DFT results

Formula & Symmetry & System & Functional & Remark & Result \\
\hline
Li2YPaSe4 & P2/m & - & r2SCAN meta-GGA & - & modulus of the Pa atomic spin moment with SO coupling 1.17 μB \\
CaPdPtSi2 & I-4m2 & - & r2SCAN meta-GGA & metallic, and in good metals electrons carry most of the heat & bulk-to-shear modulus ratio 2.79; longitudinal elastic wave velocity (vl) 4.87 km s⁻¹; transverse wave speed cT 2.40 km s⁻¹; average elastic wave velocity vm 2.69 km s⁻¹; Debye temperature θD 310 K; minimum phonon thermal conductivity 0.80 W/(m·K) \\
AgCu2TaSe4 & P-42m & - & r2SCAN+rVV10 and r2SCAN & - & most intense Raman peak 241 cm-1; percent area of the most intense Raman band 49; scattering efficiency of the strongest Raman line 1900 ×10⁻⁹ per cm per sr; summed Raman efficiency ΣS_i (all peaks) 4000 ×10⁻⁹ per cm per sr; average electronic permittivity εel 6.22 \\
double perovskite tricalcium tellurate & - & interstitial H & r2SCAN with HSE06 band edges & - & free-to-bound emission linewidth at 300 K (hole capture in charge state -1) 0.75 eV \\
O-Hf-Si-N glass (18.2 at.% Hf, 18.2 at.% Si and 18.2 at.% N, balance O) & - & F substituting for N & HSE06 hybrid DFT & this method missed its lab check in oxides; a learned potential made the glass; only 3 of 6 sites gave a value & 1σ site-to-site variation in the vertical trap level above EV, charge state change +1 to +2 1.03 eV; 1σ site-to-site variation in the vertical trap level above EV, charge state change -1 to 0 0.25 eV \\
WIr2Pt4 & C2/m & - & r2SCAN meta-GGA & - & free-carrier plasma frequency 4.48 eV; Fermi-surface rms average of vF 3.94 ×10⁵ m/s; λ × ρ0 10.8 ×10⁻¹⁶ Ω m²; smallest intraband plasma frequency 4.00 eV; Drude plasma energy (maximum over directions) 4.80 eV; ρλ product along the best axis 9.68 ×10⁻¹⁶ Ω m² \\
NdPaC2 & I41/amd & - & HSE06 hybrid DFT & 4f moments left out & total magnetic moment per atom 0.0 μ_B/atom \\
Sc4In2O9 & P-1 & - & HSE06 hybrid DFT & - & computed Eg^dir 5.12 eV \\
Ge2OF4 & Cc & - & r2SCAN+rVV10 & - & E_hull 121 meV per atom; atomisation energy per atom 4.27 eV/atom; crystal density 3.45 g/cm³ \\
NiSbO4 & Imma & - & r2SCAN+U & - & electron density-of-states effective mass 5.4 mₑ; conduction band effective density of states Nc at 300 K 3.2e+20 cm^-3; spacing of the two lowest conduction bands in the spin channel of the CBM 0.00 eV; energy of the opposite-spin conduction band minimum above the CBM 1.52 eV; hole effective mass mh* 1.9 mₑ; hole density-of-states effective mass 1.3 mₑ \\
LiPuVF6 & P-31c & - & r2SCAN+U & - & E_hull 65 meV per atom; crystal density 5.71 g/cm³; SOC-corrected formation energy -3.492 eV/atom \\
YGeF7 & P21/c & at 300 K & r2SCAN meta-GGA & - & phonon frequency below which 50% of the heat is carried 53 cm-1; phonon frequency below which 90% of the heat is carried 138 cm-1 \\
corundum-type dithallium trioxide & - & - & r2SCAN meta-GGA & - & ρλ product along the least favorable axis 491 ×10⁻¹⁶ Ω m² \\
TaMoCo & Ima2 & - & r2SCAN meta-GGA & - & total DOS at the Fermi energy calculated with SOC 0.99 per eV per atom \\
Mg6Ag3Zn & P21/m & - & r2SCAN meta-GGA & - & Ag 4d contribution to N(EF) in states per eV per Ag atom 0.022; Zn 3d contribution to N(EF) in states per eV per Zn atom 0.003 \\
Ca2Ag4In3 & P-3m1 & - & r2SCAN meta-GGA & - & σ_abs/V for a small spherical nanoparticle in water at λ = 400–700 nm 18 μm²/μm³; σ_abs/V for a small spherical nanoparticle in water at λ = 700–1350 nm 3.3 μm²/μm³ \\
Cs2KVBr6 & Fm-3m & - & r2SCAN+U+rVV10 & - & saturation magnetic polarisation Js 0.066 T \\
TiV2W & Fm-3m & - & r2SCAN meta-GGA & - & ε2 at 3 eV excluding the intraband (Drude) term 20; ε2 at 5 eV excluding the intraband (Drude) term 13 \\
Ca3SbN & Pm-3m & - & r2SCAN meta-GGA & - & lattice vibrational free energy at 50 K 38 meV per atom; lattice vibrational free energy at 100 K 35 meV per atom; lattice vibrational free energy at 200 K 18 meV per atom; lattice vibrational free energy at 298 K -8 meV per atom; lattice vibrational free energy at 600 K -131 meV per atom; lattice vibrational free energy at 1000 K -353 meV per atom \\
Na2PbPuF8 & Pmmm & - & r2SCAN meta-GGA & - & enthalpy of formation -3.3 eV/atom \\
In7P2As3Sb2 & R3m & - & DFT (PBEsol) & - & wavenumber of the lowest-lying optical phonon at the Brillouin zone centre (negative if imaginary) 22.16 cm-1 \\
C24H34O14 & P-1 & - & r2SCAN+rVV10 & - & E_hull 124 meV per atom; atomisation energy per atom 4.75 eV/atom; crystal density 1.46 g/cm³ \\
BaCuInSe3 & Cmcm & 300 K & r2SCAN+rVV10 & - & wavenumber below which modes carry 50% of the heat in a polycrystal with 100 nm grains 48 cm-1; wavenumber below which modes carry 90% of the heat in a polycrystal with 100 nm grains 109 cm-1 \\
digallium tetrachloride & Pnna & - & r2SCAN+rVV10 & - & Ga–Cl nearest-neighbor distance 2.19 Å \\